Q: What does DFT-r2SCAN give for hexagonal LiCdBO3?
A: The electronic permittivity is 3.15, the ionic permittivity is 4.02, the refractive index is 1.77, the birefringence is 0.071, the reflectance below the gap is 0.078 and the electronic polarisability is 6.46 Å³ per formula unit.

Task: estimate the DFT-HSE06 result for trigonal Tl2TiF6 (No. 164).
Answer: electronic permittivity 2.97, refractive index 1.72, birefringence 0.046, reflectance below the gap 0.070 and electronic polarisability 13.7 Å³ per formula unit

Task: estimate the r²SCAN and r²SCAN+rVV10 result for tetragonal LiY(BH4)4 (No. 111).
Answer: electronic permittivity 2.52, ionic permittivity 1.50, refractive index 1.59, birefringence 0.073, reflectance below the gap 0.052 and electronic polarisability 16.7 Å³ per formula unit

Task: estimate the r²SCAN+U+rVV10 and HSE06 result for monoclinic K2Ni(CO3)2·4H2O (No. 14).
Answer: electronic permittivity 2.36, ionic permittivity 3.11, refractive index 1.54, birefringence 0.074, reflectance below the gap 0.045 and electronic polarisability 16.7 Å³ per formula unit

Q: What does r²SCAN+U and HSE06 give for triclinic LaCuFeO4(O2) (No. 1)?
A: The electronic permittivity is 4.67, the ionic permittivity is 6.68, the refractive index is 2.16, the birefringence is 0.291, the reflectance below the gap is 0.135 and the electronic polarisability is 16.4 Å³ per formula unit.

Q: What does DFT-HSE06 give for monoclinic La2CoTiO6 (No. 14)?
A: The electronic permittivity is 4.88, the refractive index is 2.21, the birefringence is 0.022, the reflectance below the gap is 0.142 and the electronic polarisability is 16.7 Å³ per formula unit.

Task: estimate the DFT-HSE06 result for Rb3FeF6 (Fm-3m).
Answer: electronic permittivity 2.07, refractive index 1.44, birefringence 0.000, reflectance below the gap 0.032 and electronic polarisability 11.8 Å³ per formula unit

Q: What does DFT-r2SCAN give for orthorhombic CaSc2S4 (No. 62)?
A: The electronic permittivity is 6.73, the ionic permittivity is 12.4, the refractive index is 2.59, the birefringence is 0.111, the reflectance below the gap is 0.197 and the electronic polarisability is 22.8 Å³ per formula unit.

Task: estimate the DFT-HSE06 result for rhombohedral BaFe2O(BO3)2 (No. 155).
Answer: electronic permittivity 2.88, refractive index 1.70, birefringence 0.060, reflectance below the gap 0.067 and electronic polarisability 17.9 Å³ per formula unit

Task: estimate the r²SCAN with independent particles and HSE06's gap result for rock-salt RbF (r²SCAN-relaxed geometry).
Answer: electronic permittivity 2.05
Experimentally, RbF (Fm-3m) has an electronic permittivity of 1.93 (square of refractive index).

Task: estimate the r²SCAN and PBEsol+U result for triclinic Sr2Ru3O10 (No. 2) (remark: has imaginary modes).
Answer: electronic permittivity 9.48, refractive index 3.08, birefringence 1.052, reflectance below the gap 0.260, electronic polarisability 35.1 Å³ per formula unit and highest polar longitudinal frequency 764 cm-1

Task: estimate the DFT-HSE06 result for triclinic MgAl2Si6O16 (No. 1).
Answer: electronic permittivity 2.24, refractive index 1.50, birefringence 0.011, reflectance below the gap 0.040 and electronic polarisability 24.0 Å³ per formula unit

Q: What does r²SCAN and r²SCAN+rVV10 give for tetragonal Cu2WTe4 (No. 111)?
A: The electronic permittivity is 9.19, the ionic permittivity is 0.71, the refractive index is 3.03, the birefringence is 0.337, the reflectance below the gap is 0.254 and the electronic polarisability is 34.6 Å³ per formula unit.

Task: estimate the DFT-HSE06 result for tetragonal SbBO4 (No. 141).
Answer: electronic permittivity 3.97, refractive index 1.99, birefringence 0.006, reflectance below the gap 0.110 and electronic polarisability 6.40 Å³ per formula unit

Task: estimate the DFT-r2SCAN result for triclinic LiBi3S5 (No. 2).
Answer: electronic permittivity 10.55

Q: What does r²SCAN and HSE06 give for cubic Cu3B7O13Cl (No. 219) (remark: has imaginary modes)?
A: The electronic permittivity is 3.28, the refractive index is 1.81, the birefringence is 0.000, the reflectance below the gap is 0.083, the electronic polarisability is 21.9 Å³ per formula unit and the highest polar longitudinal frequency is 1284 cm-1.

Task: estimate the DFT-HSE06 result for orthorhombic Al(OH)3 (No. 19).
Answer: electronic permittivity 2.66, refractive index 1.63, birefringence 0.022, reflectance below the gap 0.058 and electronic polarisability 3.99 Å³ per formula unit
Measurements on Al(OH)3 (bayerite, P21/c) find a refractive index of 1.583 (at 589 nm). Measurements on Al(OH)3 (gibbsite, P21/c) find a size of the birefringence of 0.021 (at 589 nm).

Task: estimate the DFT-r2SCAN result for Nb2FePtSn2 (I-42d).
Answer: electronic permittivity 22.5, ionic permittivity 15.3, refractive index 4.74, birefringence 0.038, reflectance below the gap 0.425 and electronic polarisability 23.8 Å³ per formula unit

Task: estimate the DFT-r2SCAN result for Li3RhH6 (Pnma) (remark: has imaginary modes).
Answer: electronic permittivity 3.95, refractive index 1.99, birefringence 0.104, reflectance below the gap 0.109, electronic polarisability 9.99 Å³ per formula unit and highest polar longitudinal frequency 2110 cm-1

Task: estimate the DFT-r2SCAN result for triclinic Na2Mg(SeO4)2·2H2O (No. 2).
Answer: electronic permittivity 2.55, ionic permittivity 4.35, refractive index 1.60, birefringence 0.045, reflectance below the gap 0.053 and electronic polarisability 16.7 Å³ per formula unit

Q: What does DFT-HSE06 give for trigonal As2Se3 (No. 164)?
A: The electronic permittivity is 22.8, the refractive index is 4.77, the birefringence is 1.988, the reflectance below the gap is 0.427 and the electronic polarisability is 24.5 Å³ per formula unit.
When As2Se3 (amorphous) is measured, the refractive index is 2.7728 (at 12000 nm). When As2Se3 (phase not stated) is measured, the electronic permittivity is 8.8 (along c, 300 K).

Q: What does r²SCAN+U and HSE06 give for ZnFeTi(PO4)3 (R3c)?
A: The electronic permittivity is 3.29, the ionic permittivity is 8.19, the refractive index is 1.81, the birefringence is 0.000, the reflectance below the gap is 0.084 and the electronic polarisability is 22.4 Å³ per formula unit.

Task: estimate the DFT-HSE06 result for KCuPO4 (Cmce).
Answer: electronic permittivity 2.60, refractive index 1.61, birefringence 0.066, reflectance below the gap 0.055 and electronic polarisability 8.46 Å³ per formula unit

Task: estimate the DFT-HSE06 result for orthorhombic Cs2MoO4.
Answer: electronic permittivity 2.67, refractive index 1.63, birefringence 0.013, reflectance below the gap 0.058 and electronic polarisability 13.8 Å³ per formula unit

Q: What does r²SCAN and r²SCAN+rVV10 give for tetragonal Mg2Cd3TeS4 (No. 119)?
A: The electronic permittivity is 5.18, the ionic permittivity is 3.09, the refractive index is 2.28, the birefringence is 0.044, the reflectance below the gap is 0.152 and the electronic polarisability is 35.6 Å³ per formula unit.

Task: estimate the r²SCAN and r²SCAN+rVV10 result for quadruple perovskite Cs4Bi2CdCl12.
Answer: electronic permittivity 3.23, ionic permittivity 5.22, refractive index 1.80, birefringence 0.003, reflectance below the gap 0.081 and electronic polarisability 61.6 Å³ per formula unit

Q: What does DFT-r2SCAN give for monoclinic Ga2Se2S (No. 9)?
A: The electronic permittivity is 6.44, the ionic permittivity is 3.81, the refractive index is 2.54, the birefringence is 0.086, the reflectance below the gap is 0.189 and the electronic polarisability is 18.5 Å³ per formula unit.

Q: What does DFT-HSE06 give for orthorhombic YB3O6 (No. 72)?
A: The electronic permittivity is 2.97, the refractive index is 1.72, the birefringence is 0.044, the reflectance below the gap is 0.071 and the electronic polarisability is 9.27 Å³ per formula unit.

Task: estimate the DFT-r2SCAN result for trigonal YTiSbO6 (No. 149).
Answer: electronic permittivity 4.29, ionic permittivity 15.7, refractive index 2.07, birefringence 0.213, reflectance below the gap 0.122 and electronic polarisability 14.1 Å³ per formula unit

Q: What does DFT-HSE06 give for trigonal HfW2O8 (No. 164)?
A: The electronic permittivity is 3.38, the refractive index is 1.84, the birefringence is 0.093, the reflectance below the gap is 0.087 and the electronic polarisability is 17.9 Å³ per formula unit.

Task: estimate the DFT-HSE06 result for monoclinic PbTi3O7 (No. 8).
Answer: electronic permittivity 5.50, lowest optical vibration at Γ -16 cm⁻¹ and highest vibration at Γ, with the longitudinal shift 863 cm⁻¹

Q: What does DFT-HSE06 give for Ca2AlRuO6 (C2/m)?
A: The electronic permittivity is 5.16, the refractive index is 2.27, the birefringence is 0.016, the reflectance below the gap is 0.151 and the electronic polarisability is 14.9 Å³ per formula unit.